Sn4AgAuPd2 [P-3m1], uniaxial [0001] strain of +1.5%
functional: HSE06 hybrid DFT
N(E) within ~0.2 eV of E_F: 0.291 states/eV per atom

ZnNi4O6 [Cmcm]
functional: r2SCAN+U
g(E_F): 0.23 per eV per atom

GaMn2Ti [Fm-3m]
functional: MACE-MPA-0 (machine-learned potential)
lowest zone-centre optic mode frequency (negative when imaginary): 202.2 cm^-1

ZnAgCaSr [Amm2]
functional: r2SCAN meta-GGA
single-crystal elastic constant C11: 53.1 GPa
single-crystal elastic constant C12: 27.0 GPa
single-crystal elastic constant C13: 23.9 GPa
single-crystal elastic constant C22: 39.6 GPa
single-crystal elastic constant C23: 24.0 GPa
single-crystal elastic constant C33: 39.8 GPa

ZrCa3O5 [Pnma]
functional: r2SCAN meta-GGA
net magnetic moment μ: 0.00 Bohr magnetons per atom

Ca4Mg2As2BiSb [Cm]
functional: r2SCAN meta-GGA
calculated energy gap: 1.26 eV

LaSb3Se6 [P21/m]
functional: r2SCAN+rVV10
energy offset between the first and second valence bands: 0.04 eV

GaZn2Mg2 [Immm]
functional: r2SCAN meta-GGA
L*: 88
colour parameter a*: 3
b* coordinate in CIELAB colour space: -2
metric chroma C*_ab: 3

SrMg3Ga2 [C2/m]
functional: r2SCAN meta-GGA
optical absorption per unit volume of a small spherical particle in water between 400 and 700 nm: 14 μm²/μm³
optical absorption per unit volume of a small spherical particle in water between 700 and 1350 nm: 5.2 μm²/μm³

YTlSSe [P-6m2], -3.6% uniaxial strain along [0001]
functional: r2SCAN meta-GGA
total (electronic + ionic) dielectric constant: 19.3

Os2Ca2I [P63/mmc], 189Os Mössbauer parameters
functional: r2SCAN+rVV10
Os Mössbauer isomer shift with respect to the ¹⁸⁹Ir source: -2.64 mm/s

Na3Cr3SiSe8 [R-3m]
functional: r2SCAN meta-GGA
effective mass of electrons in the (001) plane: 0.45 m_0
effective electron mass in the c direction: 1.2 m_0

HfPdAuZn [F-43m]
functional: r2SCAN meta-GGA
calculated band gap in the presence of spin-orbit coupling: 0.00 eV

amorphous Ta62Zr27Si6Ba5 oxide
functional: r2SCAN+rVV10
remark: a learned potential made the glass; this method failed its lab check; its conductivities tend to be low
Allen–Feldman thermal conductivity κ_AF at T = 100 K: 0.353 W/m·K
Allen–Feldman thermal conductivity κ_AF at T = 150 K: 0.476 W/m·K
Allen–Feldman thermal conductivity κ_AF at T = 200 K: 0.565 W/m·K
Allen–Feldman thermal conductivity κ_AF at T = 250 K: 0.631 W/m·K
Allen–Feldman thermal conductivity κ_AF at T = 400 K: 0.743 W/m·K
Allen–Feldman thermal conductivity κ_AF at T = 500 K: 0.780 W/m·K

CuInF6 [R-3]
functional: r2SCAN+U
shear modulus: 34 GPa
Young's modulus: 78 GPa

Sr3Ag2Al7 [R-3m]
functional: r2SCAN meta-GGA
L*: 82
colour parameter a*: -1
b* coordinate in CIELAB colour space: 2
metric chroma C*_ab: 3

cubic double perovskite GaSr2SbO6
functional: r2SCAN meta-GGA
max. NQR freq. (O): 1.96 MHz

cubic AuZn(100) on an orthorhombic nickel monosilicide (111) substrate
functional: r2SCAN+rVV10
shortest interatomic distance across the interface: 2.34 Å

UY2K3Te6 [C2/m]
functional: r2SCAN+rVV10
calculated energy gap: 0.41 eV

ZnCa3O4 [P4/mmm], negative charge carriers (e⁻)
functional: r2SCAN with spin–orbit coupling
S (600 K, doping 1e+18 cm⁻³): -471 μV/K
S (600 K, doping 1e+19 cm⁻³): -277 μV/K
S (600 K, doping 1e+20 cm⁻³): -110 μV/K

ScEr3K4O8 [R-3m], F atom occupying an O lattice site, 18h position, fractional coordinates 0.16, 0.84, 0.56
functional: r2SCAN with HSE06 band edges
remark: further charges may be stable
emission bandwidth at 300 K for hole capture by a center of charge 0: 0.69 eV

CuGe2As3 [Imm2], (100) face, t_film = 7.9 Å
functional: r2SCAN+SOC
calculated energy gap: 0.00 eV

Ga3RuSc2 [P63/mmc]
functional: r2SCAN meta-GGA
magnetic moment at the Sc site: 0.15 Bohr magnetons

Pb2NaIO6 [P21/c], negative charge carriers (e⁻)
functional: HSE06 with spin–orbit coupling
peak τ-scaled power factor σS²/τ at 300 K: 4.0 ×10¹⁰ W/(m K² s)
peak τ-scaled power factor σS²/τ at 600 K: 11 ×10¹⁰ W/(m K² s)
peak τ-scaled power factor σS²/τ at 900 K: 18 ×10¹⁰ W/(m K² s)

CeTeCl [P4/nmm], (100) surface, 4.4 Å film
functional: r2SCAN meta-GGA
surface electron affinity χ: 4.35 eV

HoRuGa3 [Pm-3m]
functional: r2SCAN meta-GGA
superconducting gap Δ neglecting 4f magnetic moments: 0.040 meV
London magnetic penetration depth with 4f moments neglected: 65 nm
superconducting ξ with 4f magnetism excluded: 1800 nm
electronic specific heat coefficient γ including electron-phonon enhancement: 5.7 mJ/(K² mol of formula units)
Fermi-level density of states g(E_F) summed over spin: 0.35 per eV per atom
unscreened plasma energy ħω_pl: 3.6 eV

C11H12ClNO4 [P-1]
functional: r2SCAN+rVV10
nitrogen 2p occupation number per atom: 3.5
centre of gravity of the occupied N 2p states with respect to the top of the valence band: -6.83 eV
chlorine 3p occupation number per atom: 5.7
centre of gravity of the occupied Cl 3p states with respect to the top of the valence band: -0.91 eV

Ruddlesden-Popper Sr2TiO4 [I4/mmm], K substituting for Sr, 1 in 10
functional: r2SCAN+D3(BJ)-ATM
net magnetic moment of the simulation cell (spin only): 1 Bohr magnetons
maximum spin magnetic moment on a single atom: 0.121 Bohr magnetons

C15H12ClF2N3O3 [P-1]
functional: r2SCAN+rVV10
nitrogen 2p occupation number per atom: 3.2
centre of gravity of the occupied N 2p states with respect to the top of the valence band: -5.00 eV
chlorine 3p occupation number per atom: 5.0
centre of gravity of the occupied Cl 3p states with respect to the top of the valence band: -3.65 eV
fluorine 2p occupation number per atom: 5.0
centre of gravity of the occupied F 2p states with respect to the top of the valence band: -6.77 eV

Pd5Ni5Ta2 [Pmmm]
functional: DFT (PBEsol)
N(E) within ~0.4 eV of E_F: 0.773 states/eV per atom

Bi2Ge3Se6 [R3m]
functional: r2SCAN+rVV10
average on-site force constant of Bi: 86 N/m
average on-site force constant of Ge: 77 N/m
average on-site force constant of Se: 75 N/m

C12H8MnN2O4 [C2/c]
functional: r2SCAN+rVV10
average on-site force constant of N: 615 N/m
average on-site force constant of H: 234 N/m
average on-site force constant of Mn: 120 N/m
average on-site force constant of C: 811 N/m
average on-site force constant of O: 408 N/m